C₁₅H₁₂F₂O₂ in P1̄ by r2SCAN+rVV10 -> band gap pressure coefficient -70.3 meV/GPa, computed ∂Eg/∂(ln V) 0.85 eV, computed V(∂Eg^dir/∂V) 1.00 eV, bulk modulus (K) 12.1 GPa
Re1 Te2 in P1̄ by r2SCAN+rVV10 -> band gap pressure coefficient -152 meV/GPa, computed ∂Eg/∂(ln V) 4.74 eV, computed V(∂Eg^dir/∂V) 3.26 eV, bulk modulus (K) 31.2 GPa
O6 Si1 Sr1 Te1 in P312 by DFT-r2SCAN -> band gap pressure coefficient 46.9 meV/GPa, computed ∂Eg/∂(ln V) -5.27 eV, computed V(∂Eg^dir/∂V) -5.75 eV, bulk modulus (K) 112 GPa
K6 O1 S6 Si2 in P2₁/c by r2SCAN+rVV10 -> band gap pressure coefficient 179 meV/GPa, computed ∂Eg/∂(ln V) -4.47 eV, computed V(∂Eg^dir/∂V) -4.47 eV, bulk modulus (K) 24.9 GPa
orthorhombic CaVO3 in Pnma by r2SCAN+U -> band gap pressure coefficient -12.0 meV/GPa, computed V(∂Eg^dir/∂V) 0.32 eV, logarithmic derivative of the magnetic moment with respect to volume 0.67, bulk modulus (K) 186 GPa
MnZr2TaO8 in C2/m by r2SCAN+U -> band gap pressure coefficient -1.6 meV/GPa, computed ∂Eg/∂(ln V) 0.31 eV, computed V(∂Eg^dir/∂V) 0.66 eV, logarithmic derivative of the magnetic moment with respect to volume 0.30, bulk modulus (K) 200 GPa
cubic BaSnO₃ by DFT-r2SCAN -> band gap pressure coefficient 82.2 meV/GPa, computed ∂Eg/∂(ln V) -13.0 eV, computed V(∂Eg^dir/∂V) -12.7 eV, bulk modulus (K) 158 GPa [lab value: bulk modulus 146 GPa (cubic, ceramic)]
ordered Cs₀.₅Na₀.₅H in P4/nmm by DFT-r2SCAN -> band gap pressure coefficient 74.2 meV/GPa, computed ∂Eg/∂(ln V) -1.04 eV, computed V(∂Eg^dir/∂V) 0.06 eV, bulk modulus (K) 14.0 GPa
Cu1 La1 Sr1 Te3 in Cmcm by r2SCAN+rVV10 -> band gap pressure coefficient -29.0 meV/GPa, computed ∂Eg/∂(ln V) 1.13 eV, computed V(∂Eg^dir/∂V) 0.40 eV, bulk modulus (K) 39.0 GPa
Ba2 C2 F3 O6 Y1 in Pbcn by DFT-r2SCAN -> band gap pressure coefficient 17.2 meV/GPa, computed ∂Eg/∂(ln V) -1.27 eV, computed V(∂Eg^dir/∂V) -1.18 eV, bulk modulus (K) 74.0 GPa
Au1 F6 Ti1 in C2/m by r2SCAN+U+rVV10 -> band gap pressure coefficient -8.2 meV/GPa, computed ∂Eg/∂(ln V) 0.24 eV, computed V(∂Eg^dir/∂V) 0.00 eV, logarithmic derivative of the magnetic moment with respect to volume 0.08, bulk modulus (K) 29.5 GPa
F12 H1 I2 K1 in I4/mcm by DFT-r2SCAN -> band gap pressure coefficient -32.9 meV/GPa, computed ∂Eg/∂(ln V) 0.71 eV, computed V(∂Eg^dir/∂V) 0.71 eV, bulk modulus (K) 21.5 GPa
Mo1 S1 Se1 in P3̄m1 by r2SCAN+rVV10 -> band gap pressure coefficient -94.7 meV/GPa, computed ∂Eg/∂(ln V) 3.78 eV, computed V(∂Eg^dir/∂V) -0.70 eV, bulk modulus (K) 39.9 GPa
B1 Ba1 Cu1 Se3 in C2/m by r2SCAN+rVV10 -> band gap pressure coefficient -70.2 meV/GPa, computed ∂Eg/∂(ln V) 2.07 eV, computed V(∂Eg^dir/∂V) 1.76 eV, bulk modulus (K) 29.5 GPa
Ag1 Ba1 La1 Te3 in P2₁/m by r2SCAN+rVV10 -> band gap pressure coefficient -54.6 meV/GPa, computed ∂Eg/∂(ln V) 1.86 eV, computed V(∂Eg^dir/∂V) 1.13 eV, bulk modulus (K) 34.1 GPa
Ca1 O3 Se1 in P2₁/c by r2SCAN+rVV10 -> band gap pressure coefficient -27.2 meV/GPa, computed ∂Eg/∂(ln V) 0.63 eV, computed V(∂Eg^dir/∂V) 1.35 eV, bulk modulus (K) 23.1 GPa
CaZn2TeO6 in R3 by DFT-r2SCAN -> band gap pressure coefficient 31.9 meV/GPa, computed ∂Eg/∂(ln V) -4.30 eV, computed V(∂Eg^dir/∂V) -4.38 eV, bulk modulus (K) 135 GPa
La1 Se2 in P2₁/c by r2SCAN+rVV10 -> band gap pressure coefficient -56.6 meV/GPa, computed ∂Eg/∂(ln V) 3.86 eV, computed V(∂Eg^dir/∂V) 3.30 eV, bulk modulus (K) 68.2 GPa
ordered AgBSe₀.₅S₁.₅ in C2 by DFT-r2SCAN -> band gap pressure coefficient -35.6 meV/GPa, computed ∂Eg/∂(ln V) 3.11 eV, computed V(∂Eg^dir/∂V) 3.05 eV, bulk modulus (K) 87.3 GPa
Fe1 Mg1 O3 in R3̄ by r2SCAN+U -> band gap pressure coefficient 11.4 meV/GPa, computed ∂Eg/∂(ln V) -1.87 eV, computed V(∂Eg^dir/∂V) -1.94 eV, logarithmic derivative of the magnetic moment with respect to volume 0.26, bulk modulus (K) 164 GPa
La1 Mo4 Na5 O16 in I4₁/a by DFT-r2SCAN -> band gap pressure coefficient 1.4 meV/GPa, computed ∂Eg/∂(ln V) -0.07 eV, computed V(∂Eg^dir/∂V) -0.07 eV, bulk modulus (K) 51.5 GPa
ordered EuI₁.₅Br₀.₅ in P3m1 by r2SCAN+rVV10 -> band gap pressure coefficient -180 meV/GPa, computed ∂Eg/∂(ln V) 2.43 eV, computed V(∂Eg^dir/∂V) 2.39 eV, logarithmic derivative of the magnetic moment with respect to volume 0.00, bulk modulus (K) 13.5 GPa
F1 La1 Se2 in P1̄ by DFT-r2SCAN -> band gap pressure coefficient -78.7 meV/GPa, computed ∂Eg/∂(ln V) 3.48 eV, computed V(∂Eg^dir/∂V) 2.93 eV, bulk modulus (K) 44.2 GPa
hydroboracite (CaMgB₆O₈(OH)₆·3H₂O) by DFT-r2SCAN -> band gap pressure coefficient 106 meV/GPa, computed ∂Eg/∂(ln V) -4.91 eV, computed V(∂Eg^dir/∂V) -5.02 eV, bulk modulus (K) 46.3 GPa
As6 Ca5 Si2 in Pbam by DFT-r2SCAN -> band gap pressure coefficient 5.5 meV/GPa, computed ∂Eg/∂(ln V) -0.29 eV, computed V(∂Eg^dir/∂V) -0.42 eV, bulk modulus (K) 52.3 GPa
27H-SiC in P3m1 by DFT-r2SCAN -> band gap pressure coefficient 0.5 meV/GPa, computed ∂Eg/∂(ln V) -0.11 eV, computed V(∂Eg^dir/∂V) -0.36 eV, bulk modulus (K) 228 GPa [lab value: SiC (3C, F-43m): pressure slope of the gap -3.4 meV/GPa (indirect gap, linear coefficient, optical absorption); SiC (β (cubic), F-43m): bulk modulus 224 GPa]
chalcopyrite AgGaSe₂ by r2SCAN+rVV10 -> band gap pressure coefficient 47.0 meV/GPa, computed ∂Eg/∂(ln V) -2.85 eV, computed V(∂Eg^dir/∂V) -2.85 eV, bulk modulus (K) 60.7 GPa [lab value: pressure slope of the gap 53 meV/GPa (chalcopyrite, 300 K), bulk modulus 54.8 GPa (chalcopyrite)]
Ca2Ge3O8 in C2/m by DFT-r2SCAN -> band gap pressure coefficient 49.5 meV/GPa, computed ∂Eg/∂(ln V) -7.26 eV, computed V(∂Eg^dir/∂V) -7.85 eV, bulk modulus (K) 147 GPa
Ba1 Na1 P1 S4 in P2₁/m by r2SCAN+rVV10 -> band gap pressure coefficient -102 meV/GPa, computed ∂Eg/∂(ln V) 1.79 eV, computed V(∂Eg^dir/∂V) 1.92 eV, bulk modulus (K) 17.6 GPa
Co1 P1 Te1 in Pca2₁ by DFT-r2SCAN -> band gap pressure coefficient -1.3 meV/GPa, computed ∂Eg/∂(ln V) 0.16 eV, computed V(∂Eg^dir/∂V) 0.71 eV, bulk modulus (K) 123 GPa
C₁₃H₁₀ClNO₃S in P1̄ by r2SCAN+rVV10 -> band gap pressure coefficient -83.6 meV/GPa, computed ∂Eg/∂(ln V) 1.14 eV, computed V(∂Eg^dir/∂V) 0.80 eV, bulk modulus (K) 13.6 GPa
Cs2 P1 Se5 in P1̄ by r2SCAN+rVV10 -> band gap pressure coefficient -129 meV/GPa, computed ∂Eg/∂(ln V) 1.78 eV, computed V(∂Eg^dir/∂V) 0.47 eV, bulk modulus (K) 13.7 GPa